SevenNet-0 (machine-learned potential) gives Mg$_{3}$NiO$_{4}$ [#221] a unit-cell volume of 76.52 Å³ and a number of atoms in the cell of 8.
r²SCAN+rVV10 gives Cs$_{3}$Na$_{2}$GeAs$_{3}$ [#189] a cell volume V (Z = 1) of 315.0 Å³ and a volume per atom of 35.00 Å³.
LDA predicts that Cs$_{2}$Se [#194] has a cell volume V (6 atoms) of 226.7 Å³.
r²SCAN+rVV10 predicts that ZnFeAl$_{2}$Te$_{6}$ [#3] has a cell volume (80 atoms) of 2316 Å³.
r²SCAN predicts that Ti$_{2}$CN [#166] has a conventional cell volume (hexagonal axes) of 117.5 Å³ and a number of atoms in the cell of 12.
r²SCAN+rVV10 gives CuAuGeSe$_{3}$ [#23] a cell volume (48 atoms) of 1089 Å³.
PBEsol predicts that Fe$_{4}$CoSn$_{2}$ [#166] has a cell volume (hexagonal axes, Z = 3) of 281.8 Å³.
LDA predicts that CdHgSe$_{2}$ [#115] has a volume of the unit cell of 110.4 Å³, a number of atoms in the cell of 4 and a volume per atom of 27.60 Å³.
r²SCAN+rVV10 predicts that TlAcTe$_{2}$ [#166] has a cell volume (hexagonal axes, 12 atoms) of 478.3 Å³ and a volume per atom of 39.86 Å³.
r²SCAN gives Cu$_{2}$GaGe [#59] a volume of the conventional unit cell of 120.6 Å³, a number of formula units Z of 2 and a volume per atom of 15.08 Å³.
r²SCAN predicts that Ba$_{6}$V$_{12}$O$_{35}$(O$_{2}$) [#1] has a cell volume V of 854.7 Å³, a number of formula units Z of 1 and a volume per atom of 15.54 Å³.
LDA predicts that NaCa$_{2}$PO [#123] has a conventional cell volume of 89.29 Å³ and a number of atoms in the cell of 5.
r²SCAN gives Cr$_{2}$SiB$_{2}$ [#194] a volume of the conventional unit cell of 97.30 Å³ and a number of formula units Z of 2.
r²SCAN predicts that CaAl$_{4}$ [#139] has a unit cell volume (10 atoms) of 210.4 Å³ and a volume per atom of 21.04 Å³.
vdW-DF2 predicts that ScNi [#221] has a unit-cell volume of 33.37 Å³ and a number of formula units Z of 1.
HSEsol gives lacunar spinel GaV$_{4}$Se$_{8}$ [#216] a cell volume (52 atoms) of 1057 Å³.
r²SCAN predicts that Sr$_{2}$AgO$_{3}$ [#71] has a volume of the unit cell of 187.9 Å³, a number of formula units Z of 2 and a volume per atom of 15.66 Å³.
rev-vdW-DF2 predicts that Ge2V2Te5 [P-3m1] has a conventional cell volume of 231.7 Å³ and a number of atoms in the cell of 9.
PBEsol predicts that La$_{5}$TiAl$_{2}$C$_{2}$ [#139] has a cell volume V (20 atoms) of 491.0 Å³.
r²SCAN predicts that rock-salt CaSe [#225] has a unit cell volume of 208.8 Å³ and a number of atoms in the cell of 8.
r²SCAN predicts that Ta$_{2}$WCr [#225] has a cell volume V of 256.3 Å³ and a number of formula units Z of 4.
r²SCAN gives CaSc$_{2}$Au$_{3}$ [#123] a unit cell volume (Z = 1) of 124.0 Å³ and a volume per atom of 20.66 Å³.
HSE06 gives Hf$_{3}$TaNi$_{2}$ [#42] a conventional cell volume of 411.4 Å³ and a number of atoms in the cell of 24.
PET-OMAD-S (machine-learned potential) gives RhSb [#62] a unit cell volume (8 atoms) of 145.9 Å³ and a volume per atom of 18.24 Å³.